At the PBEsol level, intermetallic Ca<sub>2</sub>PtAu (Amm2) shows a unit-cell volume (8 atoms) of 185.7 Å³. At the r2SCAN+U level, Bi2Ni6O9 (P-3) shows a unit cell volume (17 atoms) of 229.5 Å³. According to r2SCAN, intermetallic TiAuGa (P-6m2) has a cell volume V (6 atoms) of 98.52 Å³ and a volume per atom of 16.42 Å³. According to r2SCAN+rVV10, InPSeZn (R3m) has a cell volume V (hexagonal axes) of 289.6 Å³ and a number of formula units Z of 3.